Calculated properties

compound & symmetry & case & theory & remark & result \\
\hline
(1 0 1)-oriented monoclinic Ca₂OBr₂ surface & P2₁/m & - & DFT-r2SCAN & - & γ_surf 0.2 J m⁻² \\
monoclinic La₃CoC₄ (lanthanum cobalt carbide) & C2/m & - & DFT-r2SCAN & - & imaginary part of the dielectric constant due to interband transitions at 3 eV 7.1; imaginary part of the dielectric constant due to interband transitions at 5 eV 5.4 \\
monoclinic Sr₆Te₅Se & C2/m & at 300 K & r2SCAN+rVV10 & - & a-axis κph within one 100 nm crystallite 4.2 W/m·K; lattice thermal conductivity along the b axis within a single 100 nm grain 3.6 W/m·K; c-axis κph within one 100 nm crystallite 4.2 W/m·K \\
monoclinic CdSnAsP & Cc & - & r2SCAN+SOC & The undoped crystal's own electrons and holes change the coefficient by 10 μV/K or more up to 10¹⁸ per cm³ at 600 K and up to 10¹⁹ at 900 K, and the second set's often at heavier doping and lower temperature too. Those values, of which some even have their sign reversed, hang on the gap, and on giving electrons and holes the same relaxation time. r2SCAN usually makes a gap too narrow. HSE06 gives these bands a gap of 0.74 eV & 300 K undoped thermopower along the axis of third-highest σ -517 μV/K; 600 K undoped thermopower along the axis of third-highest σ -248 μV/K; 900 K undoped thermopower along the axis of third-highest σ -156 μV/K \\
tetragonal ordered Ba₀.₅Sr₀.₅RuGe & P4mm & - & DFT-r2SCAN & - & Ba 5d partial density of states at the Fermi level per eV per Ba atom 0.55; Sr 4d partial density of states at the Fermi level per eV per Sr atom 0.23; Ru 4d partial density of states at the Fermi level per eV per Ru atom 0.40; Ge 4s partial density of states at the Fermi level per eV per Ge atom 0.015; Ge 4p partial density of states at the Fermi level per eV per Ge atom 0.19 \\
hexagonal LuGaO₃ (lutetium gallium oxide) & P6₃/mmc & mobile holes (h⁺) & HSE06+SOC & - & Seebeck coefficient (1e+18 cm⁻³ doping, 900 K) 773 μV/K; Seebeck coefficient (1e+19 cm⁻³ doping, 900 K) 575 μV/K; Seebeck coefficient (1e+20 cm⁻³ doping, 900 K) 380 μV/K; Seebeck coefficient (1e+21 cm⁻³ doping, 900 K) 206 μV/K \\
monoclinic BaFe₂(P₂O₇)₂ & C2/c & - & r2SCAN+U & - & m*h,b 2.2 m_e; m* of holes at 3° from the c-axis 5.7 m_e; hole effective mass at 3° from the a* axis 40 m_e \\
orthorhombic Sc-Pd-Al compound Sc₃Pd₄Al₄ & Immm & - & DFT-r2SCAN & - & number of electrons in occupied 3d states per Sc atom 1.7; scandium 3d band centre (filled states only, Fermi level at zero) -1.98 eV; number of electrons in occupied 4d states per Pd atom 9.3; palladium 4d band centre (filled states only, Fermi level at zero) -3.84 eV; number of electrons in occupied 3p states per Al atom 2.4; aluminum 3p band centre (filled states only, Fermi level at zero) -3.10 eV \\